NbMo5 (space group C2/m) | DFT-r2SCAN | cell volume: 191.6 Å³ | number of formula units Z: 2
CuNi3O4 (space group P4/nmm) | PBE+U | cell volume: 153.8 Å³ | number of atoms in the cell: 16
TaAsO₄ (space group Pc) | DFT-r2SCAN | cell volume: 155.0 Å³ | number of atoms in the cell: 12
Rb₃KIn₄Bi₄H₄ (space group R3m) | DFT-r2SCAN | cell volume (hexagonal axes): 1535 Å³ | number of formula units Z: 3
Ca₂Pt₄InAl₃ (space group P4̄m2) | DFT-r2SCAN | cell volume (10 atoms): 195.7 Å³
Ni₅Ag₃ (space group Cmmm) | PET-OMat-S (machine-learned potential) | cell volume: 212.5 Å³ | number of atoms in the cell: 16
HfTa₄Si₃ (space group I4/mcm) | DFT-PBEsol | cell volume: 508.8 Å³ | number of formula units Z: 4
V₃Pb (space group Cmcm) | SevenNet-0 (machine-learned potential) (remark: doubtful) | cell volume (Z = 4): 260.9 Å³
double perovskite Ba2ScNbO6 (space group Fm-3m) | PET-MAD-S 1.6 (machine-learned potential) | cell volume: 559.2 Å³ | number of atoms in the cell: 40
V3Ge (space group P63/mmc) | DFT-r2SCAN | cell volume (8 atoms): 108.3 Å³
Rb₂HOBr (space group P2₁/m) | DFT-PBEsol | cell volume: 255.6 Å³ | number of atoms in the cell: 10
Nb3NiIr4 (space group I4/mmm) | BEEF-vdW | cell volume: 246.4 Å³ | number of formula units Z: 2
Cd3Zn5S8 (space group P3m1) | DFT-r2SCAN | cell volume: 346.1 Å³ | number of formula units Z: 1
CdHgS₂ (space group P3m1) | DFT (LDA) | cell volume: 195.0 Å³ | number of formula units Z: 2
ScTiCu₄GeAl (space group P4/mmm) | AM05 | cell volume (8 atoms): 109.9 Å³
BeZnSe₂ (space group Cm) | DFT-r2SCAN | cell volume: 159.8 Å³ | number of atoms in the cell: 8 | volume per atom: 19.97 Å³